Computed values

- PuU₃K₄S₈ (#166): r²SCAN+rVV10 distance to the convex hull 5 meV per atom, E_coh per atom 4.95 eV/atom, density 5.35 g/cm^3, formation energy E_f calculated with spin–orbit coupling (SOC) -1.804 eV/atom
- Ga₅As₃Sb₂ (#160): r²SCAN lowest ω_opt(Γ) (< 0 if imaginary) 37.84 cm-1
- In6MoO12 (R-3): r²SCAN static dielectric constant 73.0
- AuPtCa₂ (#38), uniaxial [100] strain of +2.4%: PBEsol (remark: doubtful) E_strained − E_unstrained 2.327 meV per atom
- Cd₂Ba₂O₂SeS (#156): r²SCAN+rVV10 Ba 5p orbital occupancy per atom 5.9, occupied Ba 5p band centre relative to the VBM -10.82 eV, Cd 4d orbital occupancy per atom 10, occupied Cd 4d band centre relative to the VBM -7.35 eV, O 2p orbital occupancy per atom 5.4, occupied O 2p band centre relative to the VBM -1.09 eV
- AgCu2InSe4 (I-42m), on the lattice of AgCd2InSe4: r²SCAN (remark: without LO-TO splitting) highest-frequency Γ mode without LO–TO splitting 162 cm-1
- Mn₂Y₂O₇ (#227): r²SCAN volumetric elastic modulus 211 GPa, shear modulus of elasticity 121.5 GPa, E-modulus 306 GPa
- Ru₃TaGe₂ (#123), (101) slab, film thickness 11.4 Å: rev-vdW-DF2 (remark: doubtful: it includes the strain energy of another functional's geometry) surface energy per unit area 1.99 J m⁻²
- rock-salt lithium iodide, neutral V_I, neutral charge state, unpaired electrons: 1: RPA+ on HSE06's orbitals (remark: this method missed its lab check) E_f (μ = 1/2 E(I2), free molecule) 4.21 eV
- dibarium trisilicate (#4), (001) slab, outermost layer O, subsurface Ba: r²SCAN O surface-atom displacement along the outward normal, referenced to the slab center -0.11 Å
- AgYS₂ (#156): r²SCAN frequency of the strongest IR mode 192 cm-1, maximum IR mode intensity 1126 km/mol, sum of infrared (IR) band intensities 1620 km/mol, wavenumber of the highest-lying longitudinal polar phonon 342 cm-1
- ZnCd₅S₂Te₄ (#8): LDA computed direct band gap 0.305 eV
- chalcopyrite magnesium germanium arsenide, As_Ge, growth conditions most conducive to defect formation: r²SCAN with HSE06 band edges formation energy for E_F in the middle of the band gap 1.04 eV
- Pt3As2 (C2/c): r²SCAN interband imaginary permittivity ε″ at 0.5 eV 81, interband imaginary permittivity ε″ at 0.75 eV 69, interband imaginary permittivity ε″ at 1 eV 50, interband imaginary permittivity ε″ at 1.25 eV 37, interband imaginary permittivity ε″ at 1.5 eV 30, interband imaginary permittivity ε″ at 2 eV 21
- GaTi₃C (#59): r²SCAN N(E_F) 0.48 per eV per atom
- Zn4O3S (I-42m), at 300 K: r²SCAN cubic-to-harmonic force ratio in percent at classical thermal displacements 21, % of heat-carrying phonon scattering from 4ph processes 11, percent of lattice heat conduction due to interband phonon tunneling 1
- CoHfSi (#62), -2.4% (001) biaxial strain: MS-B86bl DOS within ~0.4 eV of E_F 0.655 states/eV per atom
- Ba₂GeSi (#38): r²SCAN interband imaginary permittivity ε″ at 0.5 eV 11, interband imaginary permittivity ε″ at 0.75 eV 11, interband imaginary permittivity ε″ at 1 eV 8.1, interband imaginary permittivity ε″ at 1.25 eV 7.5, interband imaginary permittivity ε″ at 1.5 eV 6.9, interband imaginary permittivity ε″ at 2 eV 9.9
- GaPdY₂ (#11), (101̄) slab: r²SCAN vacuum work function 3.21 eV
- DyCr2Si2 (I4/mmm): r²SCAN bulk modulus B 103 GPa
- SnPdRuMg (#216): r²SCAN optical reflectivity R at 450 nm 37 %, optical reflectivity R at 550 nm 46 %, optical reflectivity R at 633 nm 53 %, optical reflectivity R at 650 nm 54 %
- YRh3Ge2 (P6/mmm): r²SCAN optical dielectric constant (real part, 633 nm) -5.9, imaginary part of the dielectric function at 633 nm 22
- ZrZn (Pm-3m): r²SCAN ħΩ_p 1.9 eV, Fermi-surface rms of the electron group velocity 0.42 ×10⁶ m/s, logarithmic moment ω_ln of the Eliashberg function 12 meV, α²F(ω)/ω-weighted RMS phonon energy 15 meV, EPC constant λ × second moment of the phonon energy ⟨ω²⟩ 19 meV², phonon energy at 50% of the integrated e-ph coupling strength λ 13 meV
- hexagonal NbN(101̄0)/orthorhombic Si₂N₂O(010) interface: r²SCAN+rVV10 (remark: this method failed a lab check: work of separation) W_sep 1.28 J m⁻²